First-principles data

When Ra<sub>2</sub>Cu<sub>2</sub>VF<sub>12</sub> (P-1, no. 2) is calculated with r2SCAN+U, the formation energy from the elements is -3.06 eV atom⁻¹.